DFT results

HSE06 gives NaGaI₄ (I4̄, No. 82) a cell volume of 601.8 Å³, a number of formula units Z of 2 and a volume per atom of 50.15 Å³.
r2SCAN+rVV10 gives ScIrHCl (Cmcm, No. 63) a cell volume (Z = 4) of 299.5 Å³.
r²SCAN predicts that Mg₂HfZr₇Zn₂ (I4mm, No. 107) has a cell volume (24 atoms) of 522.0 Å³.
r²SCAN gives ZrCuP (P-6m2) a cell volume of 45.51 Å³ and a number of atoms in the cell of 3.
r²SCAN predicts that Ca₂Ag₂Pb (Immm, No. 71) has a cell volume of 257.2 Å³ and a number of atoms in the cell of 10.
r²SCAN gives Zn₂Ge (Fm3̄m, No. 225) a cell volume (Z = 4) of 212.1 Å³ and a volume per atom of 17.67 Å³.
r²SCAN predicts that titanium (Ti) (Fm3̄m, No. 225) has a cell volume of 69.46 Å³, a number of atoms in the cell of 4 and a volume per atom of 17.36 Å³.
r²SCAN gives Ba₂DyBiO₆ (Fm3̄m, No. 225) a cell volume of 638.0 Å³, a number of formula units Z of 4 and a volume per atom of 15.95 Å³.
PBEsol gives CdPb₄Se₅ (I4̄m2, No. 119) a cell volume of 730.4 Å³, a number of atoms in the cell of 20 and a volume per atom of 36.52 Å³.
rev-vdW-DF2 predicts that bismuthinite (Bi2S3) (Pnma) has a cell volume of 499.5 Å³ and a number of atoms in the cell of 20.
MACE-MPA-0+D3(BJ) (machine-learned potential) predicts that As₄S₃Te₃ (R3m, No. 160) has a cell volume (hexagonal axes) of 739.0 Å³ and a number of formula units Z of 3.
r²SCAN gives InAl₃As₄ (P4̄3m, No. 215) a cell volume of 193.0 Å³ and a number of formula units Z of 1.
HSE06 predicts that InGa₂Zn (R3̄m, No. 166) has a cell volume (hexagonal axes, Z = 3) of 241.3 Å³ and a volume per atom of 20.11 Å³.
r²SCAN predicts that A15 niobium-three-tin (Pm3̄n, No. 223) has a cell volume of 149.2 Å³, a number of formula units Z of 2 and a volume per atom of 18.65 Å³.
PBE predicts that Ag2HgI4 (I-4) has a cell volume (Z = 2) of 564.0 Å³ and a volume per atom of 40.28 Å³.
PBE gives scandium orthoaluminate (ScAlO₃) (Cm, No. 8) a cell volume of 216.3 Å³ and a number of atoms in the cell of 20.
PBEsol predicts that tricopper silicide (Cu₃Si) (I4/mmm, No. 139) has a cell volume (Z = 2) of 92.06 Å³.
r²SCAN predicts that MgNiBe₄ (F4̄3m, No. 216) has a cell volume of 229.4 Å³ and a number of atoms in the cell of 24.
PBEsol predicts that barium metatitanate (BaTiO₃) (P2₁/m, No. 11) has a cell volume (10 atoms) of 188.1 Å³.
PET-MAD-S 1.6 (machine-learned potential) predicts that PbMg2S2Se (P3m1) has a cell volume of 166.2 Å³, a number of atoms in the cell of 6 and a volume per atom of 27.70 Å³.
PBEsol predicts that DyLu₃Hg₄ (Im3̄m, No. 229) has a cell volume of 375.5 Å³ and a number of atoms in the cell of 16.
HSEsol gives Li₂Pt₃B (P4₃32, No. 212) a cell volume of 305.0 Å³, a number of atoms in the cell of 24 and a volume per atom of 12.71 Å³.
r2SCAN+U predicts that Na2Cu3(SeO3)4 (P-1) has a cell volume of 337.3 Å³ and a number of formula units Z of 1.
r2SCAN+D3(BJ) gives TaMo₃SSe₇ (Pm, No. 6) a cell volume of 246.2 Å³ and a number of formula units Z of 1.